DFT results

r2SCAN+U+rVV10 run on Co2PbRbCl8 (R-3) finished: energy above hull = 99 meV/atom, states at Fermi level = 0.42 per eV per atom, unenhanced Sommerfeld coefficient = 11.9 mJ/(mol K²), density = 3.58 g/cm³, formation energy with spin-orbit coupling = -1.165 eV/atom
r2SCAN meta-GGA run on GaMn4Ta3 (P4/mmm) finished: energy above hull = 64 meV/atom, cohesive energy = 5.06 eV/atom, states at Fermi level = 0.32 per eV per atom, unenhanced Sommerfeld coefficient = 6.00 mJ/(mol K²), density = 11.87 g/cm³, formation energy with spin-orbit coupling = -0.118 eV/atom
r2SCAN meta-GGA run on ZnPtPd (Cmmm) finished: energy above hull = 10 meV/atom, cohesive energy = 4.21 eV/atom, states at Fermi level = 0.41 per eV per atom, unenhanced Sommerfeld coefficient = 2.88 mJ/(mol K²), density = 14.15 g/cm³, formation energy with spin-orbit coupling = -0.438 eV/atom
r2SCAN meta-GGA run on Pd14PtAl (Amm2) finished: energy above hull = 24 meV/atom, cohesive energy = 4.32 eV/atom, states at Fermi level = 1.28 per eV per atom, unenhanced Sommerfeld coefficient = 48.5 mJ/(mol K²), density = 11.95 g/cm³, formation energy with spin-orbit coupling = -0.157 eV/atom
r2SCAN+rVV10 run on Cu2KCl4 (Fddd) finished: energy above hull = 62 meV/atom, cohesive energy = 3.20 eV/atom, states at Fermi level = 0.80 per eV per atom, unenhanced Sommerfeld coefficient = 13.16 mJ/(mol K²), density = 3.07 g/cm³
r2SCAN meta-GGA run on Cu3MgSr2As4 (P-4m2) finished: energy above hull = 32 meV/atom, cohesive energy = 3.56 eV/atom, states at Fermi level = 0.14 per eV per atom, unenhanced Sommerfeld coefficient = 3.3 mJ/(mol K²), density = 5.83 g/cm³
r2SCAN meta-GGA run on Ga5Ni2Sc5 (C2/m) finished: energy above hull = 34 meV/atom, cohesive energy = 4.29 eV/atom, states at Fermi level = 0.71 per eV per atom, unenhanced Sommerfeld coefficient = 20.2 mJ/(mol K²), density = 5.51 g/cm³
r2SCAN meta-GGA run on Al2Sr2Si3 (C2/m) finished: energy above hull = 50 meV/atom, cohesive energy = 3.91 eV/atom, states at Fermi level = 0.36 per eV per atom, unenhanced Sommerfeld coefficient = 5.88 mJ/(mol K²), density = 3.03 g/cm³
r2SCAN meta-GGA run on CoFeAs (P-62m) finished: energy above hull = 201 meV/atom, cohesive energy = 4.12 eV/atom, states at Fermi level = 0.28 per eV per atom, unenhanced Sommerfeld coefficient = 1.98 mJ/(mol K²), density = 8.43 g/cm³
r2SCAN meta-GGA run on In2AgY (P4/mmm) finished: energy above hull = 50 meV/atom, cohesive energy = 3.37 eV/atom, states at Fermi level = 0.58 per eV per atom, unenhanced Sommerfeld coefficient = 5.48 mJ/(mol K²), density = 7.66 g/cm³
r2SCAN meta-GGA run on Rh4LaSr2Sb3 (P-4m2) finished: energy above hull = 36 meV/atom, cohesive energy = 4.53 eV/atom, states at Fermi level = 0.48 per eV per atom, unenhanced Sommerfeld coefficient = 11.2 mJ/(mol K²), density = 7.79 g/cm³, formation energy with spin-orbit coupling = -0.836 eV/atom
r2SCAN meta-GGA run on AlPt9La2 (Cmmm) finished: energy above hull = 0.0 meV/atom, cohesive energy = 6.18 eV/atom, states at Fermi level = 0.48 per eV per atom, unenhanced Sommerfeld coefficient = 13.4 mJ/(mol K²), density = 15.38 g/cm³, formation energy with spin-orbit coupling = -0.935 eV/atom
r2SCAN meta-GGA run on Ga4Ni2Ca3 (C2/m) finished: energy above hull = 49 meV/atom, cohesive energy = 3.47 eV/atom, states at Fermi level = 0.48 per eV per atom, unenhanced Sommerfeld coefficient = 10.17 mJ/(mol K²), density = 4.70 g/cm³
r2SCAN meta-GGA run on CoFe3Zr2 (R-3m) finished: energy above hull = 24 meV/atom, cohesive energy = 5.22 eV/atom, states at Fermi level = 0.70 per eV per atom, unenhanced Sommerfeld coefficient = 9.84 mJ/(mol K²), density = 7.66 g/cm³
r2SCAN meta-GGA run on Sc4O3N (Pm-3m) finished: energy above hull = 46 meV/atom, cohesive energy = 6.62 eV/atom, states at Fermi level = 0.33 per eV per atom, unenhanced Sommerfeld coefficient = 6.16 mJ/(mol K²), density = 4.55 g/cm³
r2SCAN meta-GGA run on Hf3Sc5N8 (R-3m) finished: energy above hull = 0.0 meV/atom, cohesive energy = 7.00 eV/atom, states at Fermi level = 0.20 per eV per atom, unenhanced Sommerfeld coefficient = 7.5 mJ/(mol K²), density = 7.92 g/cm³, formation energy with spin-orbit coupling = -2.152 eV/atom